DFT results

We ran DFT (PBEsol) on La<sub>3</sub>Au<sub>2</sub> (I4/mmm, tetragonal) and found that its volume of the unit cell (10 atoms) is 270.5 Å³.

We ran vdW-DF-cx on zirconium dodecaboride (ZrB<sub>12</sub>) (Fm-3m, cubic) and found that its volume of the unit cell is 405.6 Å³ and its number of formula units Z is 4.

We ran DFT (PBEsol) on KP<sub>3</sub>O<sub>8</sub> (C2/m, monoclinic) and found that its volume of the unit cell (Z = 2) is 296.7 Å³.

We ran r2SCAN meta-GGA on Mg<sub>2</sub>RhP (P6<sub>3</sub>/mmc, hexagonal) and found that its volume of the unit cell is 130.0 Å³, its number of atoms in the cell is 8 and its volume per atom is 16.25 Å³.

When NiMn<sub>2</sub>TiO<sub>6</sub> (R-3, rhombohedral) is calculated with r2SCAN+U, the volume of the unit cell (hexagonal axes, 60 atoms) is 612.6 Å³.

When SrAu<sub>2</sub>Zn<sub>2</sub> (I4/mmm, tetragonal) is calculated with r2SCAN meta-GGA, the volume of the unit cell is 213.6 Å³ and the number of formula units Z is 2.

We ran r2SCAN meta-GGA on TaSi<sub>5</sub>C<sub>6</sub> (P3m1, trigonal) and found that its volume of the unit cell (Z = 1) is 131.8 Å³.

When CsKSb (P63/mmc) is calculated with r2SCAN+rVV10, the volume of the unit cell (12 atoms) is 487.8 Å³.

When InGeBr<sub>3</sub> (R-3, rhombohedral) is calculated with DFT (PBEsol), the volume of the unit cell (hexagonal axes) is 979.3 Å³ and the number of formula units Z is 6.

We ran DFT (PBEsol) on MnF3 (Pm-3m) and found that its volume of the unit cell (Z = 1) is 55.77 Å³ and its volume per atom is 13.94 Å³.

When RuCo<sub>2</sub>NiSi<sub>8</sub> (P2/m, monoclinic) is calculated with DFT (PBE), the volume of the unit cell is 162.1 Å³ and the number of atoms in the cell is 12.

We ran r2SCAN+rVV10 on MgHgGeS<sub>4</sub> (I-4, tetragonal) and found that its volume of the unit cell (Z = 2) is 320.3 Å³ and its volume per atom is 22.88 Å³.

We ran DFT (PBEsol) on Ti<sub>5</sub>ZnSi<sub>2</sub> (I4/mmm, tetragonal) and found that its volume of the unit cell is 236.5 Å³ and its number of formula units Z is 2.

We ran PET-OMat-S (machine-learned potential) on HfZr4TiN6 (P4mm) and found that its volume of the unit cell (Z = 1) is 140.5 Å³.

When LuCuTe<sub>2</sub> (P3m1, trigonal) is calculated with r2SCAN+rVV10, the volume of the unit cell is 107.4 Å³ and the number of atoms in the cell is 4.

When SiGe15 (P3m1) is calculated with GFN1-xTB (tight binding), the volume of the unit cell is 386.8 Å³ and the number of formula units Z is 1.